| formula | symmetry | method | result |
|---|---|---|---|
| OsBr6F2 | P21/c | r2SCAN+rVV10 | electron effective mass m* (in-plane) 1.4 m0; density-of-states mass of conduction electrons 3.5 m0; effective density of states at the conduction band edge at room temperature 1.7e+20 per cm³; gap to the next-higher conduction band in the same spin channel 0.16 eV; effective hole mass 2.0 m0; in-plane hole effective mass 1.4 m0 |
| Tl2TeOF4 | Cmcm, No. 63 | r2SCAN+rVV10 | electron effective mass m* (in-plane) 0.42 m0; density-of-states mass of conduction electrons 0.68 m0; effective density of states at the conduction band edge at room temperature 1.4e+19 per cm³; splitting between the lowest and second-lowest conduction bands 0.16 eV; effective hole mass 1.6 m0; in-plane hole effective mass 1.1 m0 |
| Ti2I3Cl | Pmn21, No. 31 | r2SCAN+U+rVV10 | electron effective mass m* (in-plane) 5.1 m0; density-of-states mass of conduction electrons 5.5 m0; effective density of states at the conduction band edge at room temperature 3.2e+20 per cm³; gap to the next-higher conduction band in the same spin channel 0.00 eV; effective hole mass 9.6 m0; in-plane hole effective mass 6.7 m0 |
| TbTeI | Pmmn, No. 59 | r2SCAN+rVV10 | electron effective mass m* (in-plane) 0.63 m0; density-of-states mass of conduction electrons 1.5 m0; effective density of states at the conduction band edge at room temperature 4.6e+19 per cm³; splitting between the lowest and second-lowest conduction bands 0.00 eV; effective hole mass 0.54 m0; in-plane hole effective mass 0.36 m0 |
| Ga2Te5 (digallium pentatelluride) | C2/m, No. 12 | r2SCAN+rVV10 | electron effective mass m* (in-plane) 0.58 m0; density-of-states mass of conduction electrons 0.93 m0; effective density of states at the conduction band edge at room temperature 2.3e+19 per cm³; splitting between the lowest and second-lowest conduction bands 0.78 eV; effective hole mass 0.36 m0; in-plane hole effective mass 0.31 m0 |
| NiSnF4 | C2/c, No. 15 | r2SCAN+U | electron effective mass m* (in-plane) 1.1 m0; density-of-states mass of conduction electrons 1.8 m0; effective density of states at the conduction band edge at room temperature 6.1e+19 per cm³; gap to the next-higher conduction band in the same spin channel 0.08 eV; effective hole mass 5.2 m0; in-plane hole effective mass 6.0 m0 |